Simulation summary

| Crystal | Space group | System | experimental value | Theory | Result |
|---|---|---|---|---|---|
| Ba$_2$SrTe$_4$ | C2/m, no. 12 | - | - | hybrid DFT (HSE06) | calculated electronic band gap 1.53 eV |
| CuAl | P$\bar{6}$m2, no. 187 | - | CuAl (C2/m): formation enthalpy = -9.8 kcal/mol, or -0.212 eV/atom (298 K) | PET-OMat-S (machine-learned potential) | enthalpy of formation -0.15 eV atom⁻¹ |
| Ge$_7$Se$_6$Br$_2$ | R3m, no. 160 | - | - | r2SCAN+rVV10 | atomic volume 26.4 Å3/atom |
| molybdenum mononitride (MoN) | I4/mmm, no. 139 | (101) facet, slab thickness = 5.5 Å | - | DFT (LDA) | mean density of states in a window of roughly ±0.2 eV centred on E$_F$ 0.812 states/eV per atom |